Calculated properties

We ran r2SCAN meta-GGA on Sr2Pd3Ga2 (space group C2/m) and found that its volume of the unit cell is 307.2 Å³ and its number of formula units Z is 2. We ran r2SCAN meta-GGA on hexagonal Au1 In2 Sn1 (space group P$\bar{6}$m2, hexagonal) and found that its volume of the unit cell (Z = 1) is 98.78 Å³ and its volume per atom is 24.70 Å³.